Calculated properties

At the r2SCAN meta-GGA level, a CaCu4Al8(100) slab in I4/mmm, #139 (outermost layer Al, subsurface Al and 4 Cu and, on the other side, outermost layer CaAl4, subsurface Al) shows an average surface energy of 1.08 J/m^2 and a mean surface stress (f_xx + f_yy)/2 (tension positive) of 2.0 N/m.